crystal; space group; functional; unit-cell volume [Å³]; number of atoms in the cell
Cu3GaSe4 (copper gallium selenide); I-42m; r2SCAN meta-GGA; 335.5; 16